compound & theory & remark & result \\
\hline
rock-salt magnesium oxide (100)/orthorhombic antimony selenide (101) stack & r2SCAN+rVV10 & - & work of separation (WoS) 0.252 J m-2; d$_{min}$ (film–substrate) 2.93 angstrom; dipole potential step across the interface 0.00575 eV \\
cubic cesium tellurium chloride (100)/cubic lithium chloride (100) stack & r2SCAN+rVV10 & - & work of separation (WoS) 0.174 J m-2; d$_{min}$ (film–substrate) 2.54 angstrom; dipole potential step across the interface -0.453 eV \\
R-3 CaSnO3(0001) on Pmc21 AlInN2(010) [wurtzite (10-10)] & r2SCAN+rVV10 & - & work of separation (WoS) 1.08 J m-2; d$_{min}$ (film–substrate) 2.31 angstrom; dipole potential step across the interface -3.01 eV \\
ruthenium aluminide (110) coating on potassium chloride (110) & r2SCAN+rVV10 & this method failed a lab check: a work of adhesion's change between two substrates & interfacial cleavage energy 0.490 J m-2; work of adhesion (limited to the metal's work of cohesion) 0.495 J m-2; Young contact angle θ$_{Y}$ 145 degrees \\
Fm-3m Ag(110) on Pn-3m Ag2O(110) & r2SCAN+rVV10 & this method failed a lab check: work of separation & work of separation (WoS) 1.76 J m-2 \\
cubic lead sulfide (110)/monoclinic scandium niobate (110) stack & r2SCAN+rVV10 & - & work of separation (WoS) 0.56 J m-2; d$_{min}$ (film–substrate) 2.37 angstrom; dipole potential step across the interface 0.01 eV \\
Ir(111) on NaF(110) (rock salt structure) & r2SCAN+rVV10 & this method failed a lab check: a work of adhesion's change between two substrates & interfacial cleavage energy 0.56 J m-2; work of adhesion (limited to the metal's work of cohesion) 0.56 J m-2; Young contact angle θ$_{Y}$ 144 degrees \\
rhombohedral GST124(0001)/pyrochlore lanthanum zirconate (110) stack & r2SCAN+rVV10 & - & work of separation (WoS) 0.26 J m-2; d$_{min}$ (film–substrate) 3.22 angstrom; dipole potential step across the interface 0.01 eV \\
lead(111) coating on W-terminated tungsten carbide (0001) & r2SCAN+rVV10 & - & interfacial cleavage energy 2.34 J m-2; work of adhesion (limited to the metal's work of cohesion) 0.931 J m-2; Young contact angle θ$_{Y}$ 0 degrees; interfacial distance 2.47 angstrom \\
rhombohedral strontium cyanamide (01$\bar{1}$2)/trigonal silicon nitride (10$\bar{1}$0) stack & r2SCAN+rVV10 & - & work of separation (WoS) 1.93 J m-2; d$_{min}$ (film–substrate) 1.76 angstrom; dipole potential step across the interface -2.74 eV \\
tetragonal trinickel phosphide (101)/monoclinic niobium diarsenide (10$\bar{1}$) stack & r2SCAN+rVV10 & - & work of separation (WoS) 2.44 J m-2; d$_{min}$ (film–substrate) 2.17 angstrom; Φ(Ni$_{3}$P) − Φ(NbAs$_{2}$) -0.0765 eV \\
tetragonal copper indium diselenide (103)/tetragonal copper indium sulfide (103) stack, fit 3 & r2SCAN+rVV10 & - & interfacial separation energy per unit area 1.64 J m-2; closest approach of atoms across the junction 2.23 angstrom; potential energy step across the interfacial dipole layer -0.28 eV \\
P63/mmc Nb4AlC3(0001) on C2/c Bi2Se3O10(100), fit 3 & r2SCAN+rVV10 & this method failed a lab check: work of separation & work of separation (WoS) 4.33 J m-2 \\
cubic bismuth orthosilicate (110)/rhombohedral magnesium titanate (10$\bar{1}$4) stack & r2SCAN+rVV10 & - & work of separation (WoS) 0.950 J m-2; d$_{min}$ (film–substrate) 2.01 angstrom; dipole potential step across the interface -0.0410 eV \\
rhombohedral calcium cyanamide (01$\bar{1}$2)/rhombohedral Bi$_{2}$Te$_{2}$Se(0001) stack & r2SCAN+rVV10 & - & work of separation (WoS) 0.31 J m-2; d$_{min}$ (film–substrate) 3.31 angstrom; dipole potential step across the interface -0.18 eV \\
F-43m InP(110) on Amm2 BaTiO3(010) & r2SCAN+rVV10 & - & work of separation (WoS) 1.12 J m-2; d$_{min}$ (film–substrate) 2.22 angstrom; dipole potential step across the interface 1.56 eV \\